DFT results

Calculations on HfCo2Zn (Fm-3m) with r2SCAN yield a net magnetic moment of 0.00 μB per formula unit.
With HSE06, we obtain for SrCaAg2P2 (Pnnm, no. 58) a total magnetic moment per formula unit of 0.00 μ_B.